Y<sub>2</sub>MnN<sub>3</sub> (Immm, no. 71) was studied in r2SCAN shifted to the HSE06 gap, where its refractive index extrapolated to infinite wavelength equals 3.25, its ε<sub>∞</sub> equals 10.6, its refractive index at 589 nm equals 3.27, its long-wavelength Δn equals 0.656, its double refraction for 589 nm light equals 1.022 and its threshold energy for direct absorption of 1 per micrometer equals 1.31 eV.
Na3MgRu2O6 (P-1) was studied in r2SCAN shifted to the HSE06 gap, where its refractive index extrapolated to infinite wavelength equals 2.72, its ε<sub>∞</sub> equals 7.40, its refractive index at 589 nm equals 2.12, its long-wavelength Δn equals 1.362, its double refraction for 589 nm light equals 0.447 and its threshold energy for direct absorption of 1 per micrometer equals 1.43 eV.
RbCeAlS4 (P21/m) was studied in r2SCAN+rVV10 shifted to the HSE06 gap, where its refractive index extrapolated to infinite wavelength equals 2.53, its ε<sub>∞</sub> equals 6.40, its refractive index at 589 nm equals 3.10, its long-wavelength Δn equals 0.316, its double refraction for 589 nm light equals 0.673 and its threshold energy for direct absorption of 1 per micrometer equals 1.38 eV.
Within r2SCAN+rVV10 shifted to the HSE06 gap, LaSAt (R-3m, no. 166) is found to have a refractive index extrapolated to infinite wavelength of 2.30, an ε<sub>∞</sub> of 5.29, a refractive index at 589 nm of 2.42, a long-wavelength Δn of 0.026, a double refraction for 589 nm light of 0.033 and an Abbe number of 14.
Within r2SCAN shifted to the HSE06 gap+SOC, Sr3CaPo4 (Cmmm) is found to have a refractive index extrapolated to infinite wavelength of 2.57, an ε<sub>∞</sub> of 6.63, a refractive index at 589 nm of 3.01, a long-wavelength Δn of 0.001, a double refraction for 589 nm light of 0.006 and a threshold energy for direct absorption of 1 per micrometer of 2.03 eV.
SrPuF<sub>5</sub> (C2/c, no. 15) was studied in r2SCAN shifted to the HSE06 gap, where its refractive index extrapolated to infinite wavelength equals 1.57, its ε<sub>∞</sub> equals 2.46, its refractive index at 589 nm equals 1.58, its long-wavelength Δn equals 0.008, its double refraction for 589 nm light equals 0.011 and its Abbe number equals 57.
Within r2SCAN+U shifted to the HSE06 gap, Ba<sub>3</sub>Fe<sub>2</sub>Ta<sub>6</sub>O<sub>21</sub> (C2/c, no. 15) is found to have a refractive index extrapolated to infinite wavelength of 2.08, an ε<sub>∞</sub> of 4.34, a refractive index at 589 nm of 2.14, a long-wavelength Δn of 0.019, a double refraction for 589 nm light of 0.018 and an Abbe number of 26.
Within r2SCAN shifted to the HSE06 gap, Sc<sub>2</sub>SeO<sub>6</sub> (P321, no. 150) is found to have a refractive index extrapolated to infinite wavelength of 1.98, an ε<sub>∞</sub> of 3.91, a refractive index at 589 nm of 2.01, a long-wavelength Δn of 0.026, a double refraction for 589 nm light of 0.029 and an Abbe number of 39.
Within r2SCAN+rVV10 shifted to the HSE06 gap, C15H24N2O4 (P1) is found to have a refractive index extrapolated to infinite wavelength of 1.67, an ε<sub>∞</sub> of 2.78, a refractive index at 589 nm of 1.69, a long-wavelength Δn of 0.176, a double refraction for 589 nm light of 0.194 and an Abbe number of 38.
Rb<sub>2</sub>CeSnS<sub>4</sub> (P2/m, no. 10) was studied in r2SCAN+rVV10 shifted to the HSE06 gap, where its refractive index extrapolated to infinite wavelength equals 2.67, its ε<sub>∞</sub> equals 7.15, its refractive index at 589 nm equals 2.18, its long-wavelength Δn equals 0.738, its double refraction for 589 nm light equals 0.744 and its threshold energy for direct absorption of 1 per micrometer equals 1.07 eV.
BaPb<sub>2</sub>O<sub>2</sub>Te (P2<sub>1</sub>/m, no. 11) was studied in r2SCAN+rVV10 shifted to the HSE06 gap, where its refractive index extrapolated to infinite wavelength equals 2.66, its ε<sub>∞</sub> equals 7.09, its refractive index at 589 nm equals 3.05, its long-wavelength Δn equals 0.257, its double refraction for 589 nm light equals 0.535 and its threshold energy for direct absorption of 1 per micrometer equals 2.37 eV.
Within r2SCAN+rVV10 shifted to the HSE06 gap, SnBr<sub>4</sub>·5H<sub>2</sub>O (C2/c, no. 15) is found to have a refractive index extrapolated to infinite wavelength of 1.77, an ε<sub>∞</sub> of 3.12, a refractive index at 589 nm of 1.81, a long-wavelength Δn of 0.071, a double refraction for 589 nm light of 0.082 and an Abbe number of 24.
Within r2SCAN+rVV10 shifted to the HSE06 gap, KAgTe (P6<sub>3</sub>/mmc, no. 194) is found to have a refractive index extrapolated to infinite wavelength of 2.53, an ε<sub>∞</sub> of 6.43, a refractive index at 589 nm of 2.95, a long-wavelength Δn of 0.576, a double refraction for 589 nm light of 0.986 and a threshold energy for direct absorption of 1 per micrometer of 1.44 eV.
C4H7N5O2 (P21/c) was studied in r2SCAN+rVV10 shifted to the HSE06 gap, where its refractive index extrapolated to infinite wavelength equals 1.70, its ε<sub>∞</sub> equals 2.90, its refractive index at 589 nm equals 1.74, its long-wavelength Δn equals 0.389, its double refraction for 589 nm light equals 0.433 and its Abbe number equals 29.
C<sub>12</sub>H<sub>20</sub>N<sub>2</sub>OSi (P2<sub>1</sub>, no. 4) was studied in r2SCAN+rVV10 shifted to the HSE06 gap, where its refractive index extrapolated to infinite wavelength equals 1.63, its ε<sub>∞</sub> equals 2.66, its refractive index at 589 nm equals 1.65, its long-wavelength Δn equals 0.050, its double refraction for 589 nm light equals 0.054 and its Abbe number equals 61.
Cu<sub>2</sub>MgO<sub>4</sub> (Pbcm, no. 57) was studied in r2SCAN shifted to the HSE06 gap, where its refractive index extrapolated to infinite wavelength equals 2.82, its ε<sub>∞</sub> equals 7.92, its refractive index at 589 nm equals 3.48, its long-wavelength Δn equals 0.738, its double refraction for 589 nm light equals 1.232 and its threshold energy for direct absorption of 1 per micrometer equals 2.12 eV.